- VFePd4 (space group P4/mmm, #123): DFT-r2SCAN unit cell volume 86.22 Å³, number of atoms in the cell 6
- Al6N5 (space group P3m1, #156): DFT-r2SCAN unit cell volume (11 atoms) 122.0 Å³, volume per atom 11.09 Å³
- Mg2Zn2S2SeTe (space group P1, #1): DFT-PBE unit cell volume (16 atoms) 396.9 Å³
- MoTe2 (space group P-6m2): r2SCAN+rVV10 unit cell volume (Z = 3) 238.8 Å³, volume per atom 26.54 Å³
- RbAg2SbS4 (space group P3221): r2SCAN+rVV10 unit cell volume 630.0 Å³, number of atoms in the cell 24, volume per atom 26.25 Å³
- Hg3Zn5S7Se (space group P3m1): Stillinger-Weber (force field) unit cell volume 353.1 Å³, number of formula units Z 1
- ScCu2GaO4 (space group P-3m1): rev-vdW-DF2 unit cell volume (8 atoms) 96.26 Å³, volume per atom 12.03 Å³
- Pd2AuGaO5 (space group C2/m, #12): r2SCAN+rVV10 unit cell volume (72 atoms) 831.6 Å³
- GdIn3 (space group Pm-3m, #221): rVV10 unit cell volume 103.7 Å³, number of formula units Z 1
- La2ZnTi3O10 (space group I-4m2): DFT-PBE unit cell volume (Z = 2) 404.1 Å³
- Cd5MgS5Se (space group P31m, #157): DFT-PBEsol unit cell volume (Z = 1) 298.6 Å³, volume per atom 24.88 Å³
- Cu3Co4Ru (space group Cm, #8): DFT-PBEsol unit cell volume 179.5 Å³, number of formula units Z 2